DFT results

When PbCoF4 in C2/m is calculated with r²SCAN, the cell volume is 177.9 Å³, the number of formula units Z is 2 and the volume per atom is 14.82 Å³.